Q: What does r²SCAN+rVV10 give for ScBaSe2 (space group #166)?
A: The free-carrier plasma frequency is 3.79 eV, the root-mean-square Fermi velocity is 5.35 ×10⁵ m/s, the ρ0 × λ is 19.2 ×10⁻¹⁶ Ω m², the minimum unscreened plasma frequency is 3.63 eV, the largest intraband plasma frequency is 3.86 eV and the resistivity scaling figure of merit ρλ for the best axis is 18.6 ×10⁻¹⁶ Ω m².

Task: estimate the DFT (r2SCAN) result for Ta2GeC (space group #160).
Answer: free-carrier plasma frequency 4.63 eV, root-mean-square Fermi velocity 7.16 ×10⁵ m/s, ρ0 × λ 17.1 ×10⁻¹⁶ Ω m², minimum unscreened plasma frequency 4.35 eV, largest intraband plasma frequency 5.13 eV and resistivity scaling figure of merit ρλ for the best axis 14.2 ×10⁻¹⁶ Ω m²

Q: What does DFT (r2SCAN) give for InCuPdRh (space group #216)?
A: The free-carrier plasma frequency is 5.23 eV, the root-mean-square Fermi velocity is 9.01 ×10⁵ m/s and the ρ0 × λ is 16.1 ×10⁻¹⁶ Ω m².

Task: estimate the DFT (r2SCAN) result for Zn2AuCa3 (space group #123).
Answer: free-carrier plasma frequency 5.82 eV, root-mean-square Fermi velocity 6.88 ×10⁵ m/s, ρ0 × λ 11.0 ×10⁻¹⁶ Ω m², minimum unscreened plasma frequency 5.61 eV, largest intraband plasma frequency 5.93 eV and resistivity scaling figure of merit ρλ for the best axis 10.5 ×10⁻¹⁶ Ω m²

Q: What does DFT (r2SCAN) give for Al8Zn3Y3 (space group #71)?
A: The free-carrier plasma frequency is 3.67 eV, the root-mean-square Fermi velocity is 5.53 ×10⁵ m/s, the ρ0 × λ is 22.0 ×10⁻¹⁶ Ω m², the minimum unscreened plasma frequency is 2.99 eV, the largest intraband plasma frequency is 4.11 eV and the resistivity scaling figure of merit ρλ for the best axis is 18.5 ×10⁻¹⁶ Ω m².

Q: What does DFT (r2SCAN) give for SnPdTi (space group #194)?
A: The free-carrier plasma frequency is 2.93 eV, the root-mean-square Fermi velocity is 3.19 ×10⁵ m/s, the ρ0 × λ is 20.1 ×10⁻¹⁶ Ω m², the minimum unscreened plasma frequency is 2.57 eV, the largest intraband plasma frequency is 3.54 eV and the resistivity scaling figure of merit ρλ for the best axis is 15.1 ×10⁻¹⁶ Ω m².

Task: estimate the DFT (r2SCAN) result for TaVC2 (space group R-3m).
Answer: free-carrier plasma frequency 4.52 eV, root-mean-square Fermi velocity 4.73 ×10⁵ m/s, ρ0 × λ 12.1 ×10⁻¹⁶ Ω m², minimum unscreened plasma frequency 4.48 eV, largest intraband plasma frequency 4.61 eV and resistivity scaling figure of merit ρλ for the best axis 11.6 ×10⁻¹⁶ Ω m²

Task: estimate the DFT (r2SCAN) result for AlInLa6 (space group #123).
Answer: free-carrier plasma frequency 3.53 eV, root-mean-square Fermi velocity 3.34 ×10⁵ m/s, ρ0 × λ 14.6 ×10⁻¹⁶ Ω m², minimum unscreened plasma frequency 3.52 eV, largest intraband plasma frequency 3.56 eV and resistivity scaling figure of merit ρλ for the best axis 14.5 ×10⁻¹⁶ Ω m²